First-principles data

Li3Y2PuS6 (space group C2/m, no. 12) was studied in DFT-r2SCAN, where its electric field gradient V_zz at Y equals 1.16 ×10²¹ V/m² and its yttrium electric field gradient (EFG) asymmetry parameter equals 0.07.

Within r2SCAN+rVV10, AgICl (space group C2/m) is found to have an electric field gradient V_zz at Ag of 1.84 ×10²¹ V/m², a silver electric field gradient (EFG) asymmetry parameter of 0.46, an electric field gradient V_zz at I of -63.5 ×10²¹ V/m², an iodine electric field gradient (EFG) asymmetry parameter of 0.88, an I NQCC (absolute value) of 1057 MHz and a maximum iodine nuclear quadrupole resonance (NQR) frequency of 285 MHz.

Within DFT-r2SCAN, Ce8TiS17 (space group C2/m, no. 12) is found to have an electric field gradient V_zz at Ti of -1.79 ×10²¹ V/m², a titanium electric field gradient (EFG) asymmetry parameter of 0.58, a Ti NQCC (absolute value) of 10.7 MHz and a maximum titanium nuclear quadrupole resonance (NQR) frequency of 2.21 MHz.

Within DFT-r2SCAN, Li4Ge3SiO10 (space group P1, no. 1) is found to have an electric field gradient V_zz at Si of -3.75 ×10²¹ V/m² and a silicon electric field gradient (EFG) asymmetry parameter of 0.29.

Within DFT-r2SCAN, LiAg3Pt2O6 (space group C2/m, no. 12) is found to have an electric field gradient V_zz at Li of 0.015 ×10²¹ V/m², a lithium electric field gradient (EFG) asymmetry parameter of 0.15, a Li NQCC (absolute value) of 0.014 MHz and a maximum lithium nuclear quadrupole resonance (NQR) frequency of 0.007 MHz.

MoPdPt (space group Pnma) was studied in DFT-r2SCAN, where its electric field gradient V_zz at Mo equals 2.32 ×10²¹ V/m², its Mo NQCC (absolute value) equals 1.23 MHz, its maximum molybdenum nuclear quadrupole resonance (NQR) frequency equals 0.368 MHz, its electric field gradient V_zz at Pd equals -3.26 ×10²¹ V/m² and its palladium electric field gradient (EFG) asymmetry parameter equals 0.21.

RbNaAg2Cl4 (space group I222) was studied in r2SCAN+rVV10, where its electric field gradient V_zz at Rb equals -0.34 ×10²¹ V/m², its rubidium electric field gradient (EFG) asymmetry parameter equals 0.66, its Rb NQCC (absolute value) equals 1.10 MHz, its maximum rubidium nuclear quadrupole resonance (NQR) frequency equals 0.586 MHz, its electric field gradient V_zz at Na equals 0.26 ×10²¹ V/m² and its sodium electric field gradient (EFG) asymmetry parameter equals 0.86.

Within DFT-r2SCAN, Pt3Ge (space group C2/m) is found to have an electric field gradient V_zz at Ge of -4.68 ×10²¹ V/m², a germanium electric field gradient (EFG) asymmetry parameter of 0.10, a Ge NQCC (absolute value) of 22.2 MHz and a maximum germanium nuclear quadrupole resonance (NQR) frequency of 3.69 MHz.